orthorhombic HgCd4S3Se2 [Imm2] was studied in PBEsol, where its unit-cell volume equals 522.8 Å³ and its number of atoms in the cell equals 20.
Within r²SCAN, NbMnRh6 [P4/mmm] is found to have a cell volume V of 113.1 Å³, a number of atoms in the cell of 8 and a volume per atom of 14.14 Å³.
monoclinic HgCu2GeS2Se2 [C2] was studied in r²SCAN, where its volume of the unit cell equals 343.8 Å³, its number of formula units Z equals 2 and its volume per atom equals 21.49 Å³.
alpha-NbO2 [I41/a] was studied in PBE0, where its volume of the unit cell equals 1117 Å³ and its number of atoms in the cell equals 96.
Within PBEsol, tetragonal CrTi2Zr2N5 [I4mm] (remark: not the ground state) is found to have a volume of the conventional unit cell of 206.3 Å³, a number of formula units Z of 2 and a volume per atom of 10.32 Å³.
Within PBE, rhombohedral SiC [R-3m] is found to have a unit cell volume (hexagonal axes) of 259.7 Å³ and a number of formula units Z of 12.
tetragonal ordered Sn0.25Si0.75 [P-4m2] was studied in r²SCAN, where its cell volume (4 atoms) equals 93.71 Å³ and its volume per atom equals 23.43 Å³.
Within r²SCAN, hexagonal Zn3Pa [P63/mmc] is found to have a unit cell volume of 146.7 Å³ and a number of atoms in the cell of 8.
monoclinic Ni2PaB2 [C2/c] was studied in r²SCAN, where its volume of the conventional unit cell equals 239.4 Å³ and its number of atoms in the cell equals 20.
tetragonal ordered Hf0.25Zr0.75O2 [P-4m2] was studied in r²SCAN, where its cell volume equals 134.6 Å³ and its number of atoms in the cell equals 12.
Within r2SCAN+rVV10, rhombohedral In3Te2Se2 [R-3m] is found to have a unit cell volume (hexagonal axes, Z = 3) of 585.9 Å³.
Within PET-OMat-S (machine-learned potential), ZnTe [R3m] is found to have a volume of the unit cell (hexagonal axes) of 177.2 Å³ and a number of formula units Z of 3.
FeCoPtNi [I-4m2] was studied in r²SCAN, where its volume of the unit cell (8 atoms) equals 98.31 Å³.
Within PBE+U, orthorhombic CrLi3Cs2O4 [Ibam] is found to have a unit cell volume (40 atoms) of 628.8 Å³.
monoclinic CdMg5O6 [C2/m] was studied in PBE, where its volume of the conventional unit cell (Z = 2) equals 247.9 Å³.
orthorhombic IrNb [Cmcm] was studied in r²SCAN, where its cell volume equals 131.1 Å³ and its number of formula units Z equals 4.
layered CoLiO2 was studied in r²SCAN, where its cell volume V (hexagonal axes) equals 95.28 Å³ and its number of formula units Z equals 3.
Within r2SCAN+rVV10, trigonal BiK3As6Se12 [P-3] is found to have a unit cell volume (22 atoms) of 628.1 Å³ and a volume per atom of 28.55 Å³.
Within r²SCAN, RbKBaSr5 [Amm2] is found to have a unit cell volume of 1014 Å³ and a number of formula units Z of 2.
Within LDA+U, EuSb2O4I [P4/mmm] is found to have a volume of the unit cell (8 atoms) of 133.9 Å³.
Within HSE06, orthorhombic Zn4K10Ge4Se3S14 [Imm2] is found to have a unit cell volume (Z = 4) of 3913 Å³ and a volume per atom of 27.95 Å³.
Within r2SCAN+rVV10, orthorhombic SnRuSi2As5 [Pca21] is found to have a unit cell volume (72 atoms) of 1472 Å³.
Sr4ZnCdPb4O2S12 [P-4] was studied in r²SCAN, where its unit cell volume equals 633.1 Å³ and its number of formula units Z equals 1.
Within optB86b-vdW, chalcopyrite MgGeAs2 is found to have a cell volume V of 404.4 Å³, a number of atoms in the cell of 16 and a volume per atom of 25.28 Å³.